First-principles data

melt-quenched amorphous Si27.3Al3.8B3.5O65.5 by r2SCAN+rVV10 (remark: a learned potential made the glass; the cells have voids) → harmonic heat capacity (500 K) 0.992 J/(g K), harmonic heat capacity (600 K) 1.06 J/(g K)
gadolinium silver oxide Gd3AgO6 (P-1) by r2SCAN shifted to the HSE06 gap → refractive index at long wavelengths 2.28, electronic permittivity 5.18, refractive index at 589 nm 2.46, birefringence at long wavelengths 0.440, birefringence at 589 nm 0.632, onset of direct absorption at 1 per μm 2.59 eV
NdP3O9·3H2O (P-6) by r2SCAN meta-GGA → shear modulus 21.6 GPa, Young's modulus 56.0 GPa, Poisson ratio 0.29, density 3.08 g/cm³, hydrostatic bulk modulus 38.1 GPa, universal anisotropy index 1.8
Ca2Ag2Ge (C2/c) by r2SCAN meta-GGA → elastic constant (C11) 89.8 GPa, elastic constant (C12) 38.1 GPa, elastic constant (C13) 46.1 GPa, elastic constant (C22) 71.3 GPa, elastic constant (C23) 50.3 GPa, elastic constant (C33) 68.4 GPa